DFT results

[r²SCAN+rVV10] C6H6BrN (P21/m), at 6 GPa (remark: doubtful): hole mass (harmonic mean over directions) = 2.557 m_e
[WC] tetragonal CsZnTlCl4 (I4mm, tetragonal): hole mass (harmonic mean over directions) = 1.825 m_e
[r²SCAN+D3(BJ)-ATM] trigonal Sn2TiS3Se3 (P3m1, trigonal): hole mass (harmonic mean over directions) = 0.220 m_e
[DFT (r2SCAN)] YSc2AlN4 (C2/m), -1% biaxial strain in the (010) plane: hole mass (harmonic mean over directions) = 0.421 m_e, energy relative to the unstrained cell = 3.467 meV/atom, mean in-plane stress, positive in tension = -4.561 GPa
[DFT (PBEsol)] tetragonal Al2CO (I-42d, tetragonal): hole mass (harmonic mean over directions) = 1.279 m_e, shear modulus (Hill average) = 77.75 GPa, Young's modulus (Hill average) = 200.6 GPa, elastic constant C11 = 196.9 GPa, elastic constant C12 = 147.6 GPa
[TASK] orthorhombic CdP2, under 3 GPa pressure: hole mass (harmonic mean over directions) = 0.535 m_e
[DFT (PBEsol)] Ba6HfTi3O14 (Amm2) (remark: doubtful): hole mass (harmonic mean over directions) = 5.167 m_e
[DFT (PBEsol)] hexagonal NaNbS2 (P-6m2, hexagonal), biaxially strained by -3% in the (0001) plane: hole mass (harmonic mean over directions) = 0.584 m_e, energy relative to the unstrained cell = 21.17 meV/atom, mean in-plane stress, positive in tension = -6.699 GPa